First-principles data

formula, space group, system, method, remark, result
alpha-Mg3As2, -, "Mn_Mg, under the most favorable growth conditions for the defect", r²SCAN with HSE06 band edges, further charges may be stable, energy of formation for net charge -1 with the electron chemical potential at the VBM 2.54 eV
MgGeP2, I-42d, "V_Ge, under the most favorable growth conditions for the defect", r²SCAN with HSE06 band edges, further charges may be stable, energy of formation for net charge +3 with the electron chemical potential at the VBM 1.51 eV; energy of formation for net charge +2 with the electron chemical potential at the VBM 1.03 eV; energy of formation for net charge +1 with the electron chemical potential at the VBM 1.50 eV; energy of formation for net charge 0 with the electron chemical potential at the VBM 2.11 eV; energy of formation for net charge -1 with the electron chemical potential at the VBM 4.14 eV; energy of formation for net charge -2 with the electron chemical potential at the VBM 5.85 eV